We ran PBE on orthorhombic ReHfS₂Te₂ (Imm2) and found that its unit-cell volume (24 atoms) is 601.5 Å³ and its volume per atom is 25.06 Å³.
We ran HSE06+D3(BJ) on monoclinic CdNbI₄ (C2/m) (remark: doubtful: the cells may be in different spin or electronic states, so their differences needn't come from the stated change) and found that its unit-cell volume (Z = 2) is 372.4 Å³ and its volume per atom is 31.03 Å³.